{"compound": "SrAu₆In₄", "space_group": "P6̄", "method": "DFT (r2SCAN)", "volume of the conventional unit cell [Å³]": 242.8, "number of formula units Z": 1}
{"compound": "ScGaN₂", "space_group": "R3̄m", "method": "DFT (PBEsol)", "cell volume (hexagonal axes, 12 atoms) [Å³]": 124.1}
{"compound": "TiAg2Ga", "space_group": "P63/mmc", "method": "hybrid DFT (HSE06)", "unit-cell volume [Å³]": 138.6, "number of formula units Z": 2}
{"compound": "Pb₆CdSnSe₈", "space_group": "P2/m", "method": "DFT (r2SCAN)", "unit-cell volume (16 atoms) [Å³]": 454.1, "volume per atom [Å³]": 28.38}
{"compound": "B1 AgF", "method": "DFT (r2SCAN)", "unit cell volume (Z = 4) [Å³]": 119.2}
{"compound": "Zr₂Ni₂AlSb", "space_group": "P4̄m2", "method": "DFT (PBE)", "conventional cell volume (Z = 1) [Å³]": 110.9, "volume per atom [Å³]": 18.48}
{"compound": "YGe₂NbO₈", "space_group": "I4̄", "method": "PET-MAD-S 1.6+D3(BJ) (machine-learned potential)", "cell volume (Z = 2) [Å³]": 252.6}
{"compound": "Ta₂VC₂Si", "space_group": "I4mm", "method": "DFT (PBEsol)", "unit-cell volume [Å³]": 155.8, "number of atoms in the cell": 12}
{"compound": "In₂GaAlAs₄", "space_group": "Cm", "method": "DFT (LDA)", "volume of the conventional unit cell [Å³]": 401.9, "number of atoms in the cell": 16}
{"compound": "Pb₃Zn₂STe₄", "space_group": "Cm", "method": "optB88-vdW", "volume of the unit cell (Z = 2) [Å³]": 733.5}
{"compound": "Hf₂Zr₃N₄", "space_group": "P3̄m1", "method": "SevenNet-l3i5 (machine-learned potential)", "unit cell volume (9 atoms) [Å³]": 120.3, "volume per atom [Å³]": 13.37}
{"compound": "Be₃Al₂C₃", "space_group": "R3m", "method": "DFT (r2SCAN)", "cell volume (hexagonal axes, Z = 3) [Å³]": 199.2}
{"compound": "KS", "space_group": "Immm", "method": "DFT (PBEsol)", "volume of the conventional unit cell [Å³]": 254.1, "number of atoms in the cell": 8}
{"compound": "TiCo3", "space_group": "R-3m", "method": "DFT (PBEsol)", "unit cell volume (hexagonal axes) [Å³]": 131.7, "number of atoms in the cell": 12}
{"compound": "Ba₃AgTeO₆Cl", "space_group": "P2₁/m", "method": "DFT (r2SCAN)", "volume of the unit cell (Z = 2) [Å³]": 447.4, "volume per atom [Å³]": 18.64}
{"compound": "NiOs₂Al₃", "space_group": "Cmmm", "method": "DFT (r2SCAN)", "unit cell volume (12 atoms) [Å³]": 156.0}
{"compound": "TaNi5Al4", "space_group": "P4/mmm", "method": "DFT (r2SCAN)", "cell volume V (10 atoms) [Å³]": 121.8}
{"compound": "C₆Cl₆", "space_group": "P2₁/c", "method": "rVV10", "cell volume V (Z = 2) [Å³]": 437.4}
{"compound": "SrPdTl2", "space_group": "Cmcm", "method": "r2SCAN+rVV10", "conventional cell volume [Å³]": 403.4, "number of atoms in the cell": 16}
{"compound": "monoclinic CuO", "space_group": "C2/c", "method": "SCAN", "volume of the conventional unit cell [Å³]": 85.60, "number of atoms in the cell": 8}
{"compound": "MoSe₂", "space_group": "P2₁/m", "method": "DFT (LDA)", "unit-cell volume [Å³]": 240.1, "number of atoms in the cell": 12, "volume per atom [Å³]": 20.01}
{"compound": "Ca₄NpN₅", "space_group": "I4/m", "method": "DFT (r2SCAN)", "volume of the conventional unit cell [Å³]": 291.0, "number of formula units Z": 2}
{"compound": "V₃AlC", "space_group": "Pm3̄m", "method": "DFT (PBEsol)", "volume of the unit cell [Å³]": 61.50, "number of atoms in the cell": 5, "volume per atom [Å³]": 12.30}
{"compound": "Ni8N", "space_group": "Fm-3m", "method": "hybrid DFT (HSE06)", "remark": "doubtful", "unit cell volume (Z = 4) [Å³]": 383.9}